Q: What does PBEsol give for half-Heusler MgPdSb (F-43m)?
A: The unit cell volume is 246.0 Å³, the number of formula units Z is 4 and the volume per atom is 20.50 Å³.